Calculated properties

When Y2GeO4(CO3) [P-1, no. 2] is calculated with r2SCAN meta-GGA, the gravimetric heat capacity at constant volume (298 K) is 0.504 J/(g K).